HSE06 predicts that Sr(N₃)Cl in P2₁/m has a calculated smallest direct band-gap energy Eg,dir of 5.78 eV.